## ZrC on AlGaN2(0001)
r²SCAN results
interfacial energy: 0.97 J m⁻²

## Zr3FeSi3 in C2/m
r²SCAN results
Fermi-level DOS projected onto Zr 4d orbitals (per eV per Zr atom): 0.54
Fermi-level DOS projected onto Fe 3d orbitals (per eV per Fe atom): 0.82
Fermi-level DOS projected onto Si 3p orbitals (per eV per Si atom): 0.089

## Sr2MgZrS5 in Cmc2_1, no. 36
r²SCAN results
energy above the convex hull: 36 meV atom⁻¹
atomisation energy per atom: 4.91 eV per atom
mass per unit volume: 3.51 g/cc

## beta-ZrSi in Cmcm, dilute Mn solute
r²SCAN results
remark: it replaces Zr
solution enthalpy at the solid solubility limit: 0.92 eV
ΔV on adding the solute: -4.0 Å³ per solute atom
magnetic moment m of the solute: 3.8 Bohr magnetons

## Sc2Ni2Zn3 in C2/m, no. 12
r²SCAN results
imaginary part of the interband dielectric function at 3 eV: 12
imaginary part of the interband dielectric function at 5 eV: 7.3

## α-silicon nitride-structured Si3N4(0001) with a Ni(111) overlayer
r2SCAN+rVV10 results
remark: this method failed its lab check
ideal work of separation (W_sep): 2.60 J m⁻²
work of adhesion (capped at twice the metal surface energy): 2.60 J m⁻²
θc: 87 deg

## BiCuS3 in Pnma
r²SCAN results
principal EFG component Vzz at the Bi site: -22.0 ×10²¹ V/m²
ηQ(Bi): 0.29
Bi quadrupolar coupling magnitude: 224 MHz
max. NQR freq. (Bi): 37.1 MHz
principal EFG component Vzz at the Cu site: -5.48 ×10²¹ V/m²
ηQ(Cu): 0.64

## Ca3SiO(100) (Pnma) grown on BeS(110) (F-43m)
r2SCAN+rVV10 results
separation work: 0.56 J m⁻²
shortest distance across the interface: 2.78 Å
interface dipole potential: -1.44 eV

## CaY3Ga2 in Pmc2_1, no. 26
r²SCAN results
shear modulus of elasticity: 29.3 GPa
modulus of elasticity: 73.5 GPa
Poisson's ratio ν: 0.26
mass per unit volume: 4.74 g/cc
bulk modulus: 48.5 GPa
universal anisotropy: 0.61

## Sc4AsPS2 in P2/m, no. 10
r²SCAN results
elastic stiffness C11: 181 GPa
elastic stiffness C12: 48.8 GPa
elastic stiffness C13: 61.3 GPa
elastic stiffness C22: 186 GPa
elastic stiffness C23: 63.2 GPa
elastic stiffness C33: 172 GPa

## ZrNb2C2 in P-3m1, no. 164
r²SCAN results
cell volume per atom: 13.8 Å³/atom

## Ca2ZrO4 in Pbam, interstitial Zr
HSE results
remark: further charges may be stable
(+1/0) charge transition level above the VBM: 4.99 eV
(+1/0) charge transition level below the CBM: 0.47 eV